Ag2MnF6 (P-3m1) by DFT-r2SCAN => volumetric mass density 5.80 g/cm^3, cohesive energy per atom 3.65 eV per atom
Ca2SnAsBr5 (P3m1) by r2SCAN+rVV10 => volumetric mass density 3.87 g/cm^3, energy above the convex hull of competing phases 43 meV atom⁻¹, cohesive energy per atom 3.68 eV per atom
hafnium tin carbide MAX phase by DFT-r2SCAN => volumetric mass density 11.69 g/cm^3, energy above the convex hull of competing phases -24 meV atom⁻¹, cohesive energy per atom 6.73 eV per atom, DOS at the Fermi level 0.37 per eV per atom [expt.: density = 11.8 g/cm³ (theoretical density from lattice parameters)]
NaCl-type cerium monosulfide by DFT-PBE => volumetric mass density 6.22 g/cm^3, energy above the convex hull of competing phases -271 meV atom⁻¹, cohesive energy per atom 5.77 eV per atom, DOS at the Fermi level 1.80 per eV per atom [expt.: density = 5.93 g/cm³ (cubic), cohesive energy = 6.2624 eV per atom]
CaZnGa (P-6m2) by DFT-PBEsol => volumetric mass density 4.75 g/cm^3, DOS at the Fermi level 0.37 per eV per atom
Li4Sr3Ge2N6 (C2/m) by r2SCAN+rVV10 => volumetric mass density 4.43 g/cm^3, energy above the convex hull of competing phases 36 meV atom⁻¹, cohesive energy per atom 4.03 eV per atom
UAu5 (F-43m) by DFT-r2SCAN => volumetric mass density 16.95 g/cm^3, energy above the convex hull of competing phases 31 meV atom⁻¹, cohesive energy per atom 4.04 eV per atom, DOS at the Fermi level 0.41 per eV per atom
Y3PS3 (I4132) by DFT-r2SCAN => volumetric mass density 3.71 g/cm^3, cohesive energy per atom 5.76 eV per atom